First-principles data

Calculations on cubic B3Ca4LiN6 (space group Im-3m, No. 229) with r2SCAN shifted to the HSE06 gap yield an absorption threshold for vertical transitions at α = 10 μm⁻¹ of 4.76 eV, a linear absorption coefficient (direct transitions, 589 nm) of 0.00 per μm and an ideal solar cell efficiency η (thickness L = 0.5 μm, direct absorption) of 0.0 %.
Calculations on cubic zinc chloroborate boracite with r2SCAN shifted to the HSE06 gap yield an absorption threshold for vertical transitions at α = 10 μm⁻¹ of 7.45 eV, a linear absorption coefficient (direct transitions, 589 nm) of 0.00 per μm and an ideal solar cell efficiency η (thickness L = 0.5 μm, direct absorption) of 0.0 %.
Calculations on cubic HfO6RaSnSr (space group F-43m, No. 216) with r2SCAN shifted to the HSE06 gap yield an absorption threshold for vertical transitions at α = 10 μm⁻¹ of 6.67 eV, a linear absorption coefficient (direct transitions, 589 nm) of 0.00 per μm and an ideal solar cell efficiency η (thickness L = 0.5 μm, direct absorption) of 0.0 %.
Calculations on cubic FeO6PaSr2 (space group Fm-3m, No. 225) with r2SCAN+U shifted to the HSE06 gap yield an absorption threshold for vertical transitions at α = 10 μm⁻¹ of 4.68 eV, a linear absorption coefficient (direct transitions, 589 nm) of 0.00 per μm and an ideal solar cell efficiency η (thickness L = 0.5 μm, direct absorption) of 0.3 %.
Calculations on cubic F6Fr2IrRb (space group Fm-3m, No. 225) with r2SCAN shifted to the HSE06 gap + SOC yield an absorption threshold for vertical transitions at α = 10 μm⁻¹ of 8.65 eV, a linear absorption coefficient (direct transitions, 589 nm) of 0.00 per μm and an ideal solar cell efficiency η (thickness L = 0.5 μm, direct absorption) of 0.0 %.
Calculations on cubic MnS4Zn3 (space group P-43m, No. 215) with r2SCAN shifted to the HSE06 gap yield an absorption threshold for vertical transitions at α = 10 μm⁻¹ of 4.09 eV, a linear absorption coefficient (direct transitions, 589 nm) of 0.00 per μm and an ideal solar cell efficiency η (thickness L = 0.5 μm, direct absorption) of 2.4 %.